DFT results

- Li$_{2}$PaGeSe$_{4}$ [#10]: r2SCAN energy above hull (E$_{hull}$) 84 meV atom⁻¹, cohesive energy 4.12 eV atom⁻¹, density of states at the Fermi energy 0.17 per eV per atom, unenhanced Sommerfeld coefficient γ 3.20 mJ/(mol K²), D$_{calc}$ 5.75 g/cc, ΔH$_{f}$ (incl. SOC) -1.181 eV atom⁻¹
- V$_{3}$Ga [#123]: r2SCAN energy above hull (E$_{hull}$) 45 meV atom⁻¹, cohesive energy 4.45 eV atom⁻¹, density of states at the Fermi energy 0.55 per eV per atom, unenhanced Sommerfeld coefficient γ 5.20 mJ/(mol K²), D$_{calc}$ 6.69 g/cc [experimental value: V3Ga (A15 (Cr3Si type), Pm-3n): density = 6.6 g/cm³; V3Ga (A15, Pm-3n): Sommerfeld coefficient = 96 mJ/(mol K²)]
- Ti$_{12}$CuIn$_{3}$ [#123]: r2SCAN energy above hull (E$_{hull}$) 41 meV atom⁻¹, cohesive energy 4.33 eV atom⁻¹, density of states at the Fermi energy 0.70 per eV per atom, unenhanced Sommerfeld coefficient γ 26.4 mJ/(mol K²), D$_{calc}$ 5.73 g/cc
- SnSe [#42]: r2SCAN+rVV10 energy above hull (E$_{hull}$) 68 meV atom⁻¹, cohesive energy 3.49 eV atom⁻¹, density of states at the Fermi energy 0.04 per eV per atom, unenhanced Sommerfeld coefficient γ 0.20 mJ/(mol K²), D$_{calc}$ 5.71 g/cc, ΔH$_{f}$ (incl. SOC) -0.400 eV atom⁻¹ [experimental value: SnSe (Pnma): cohesive energy = 619 kJ/mol (heats of formation), density = 6.13 g/cm³, formation enthalpy = -21.7 kcal/mol, or -0.471 eV/atom (298 K, hot-zone calorimetry)]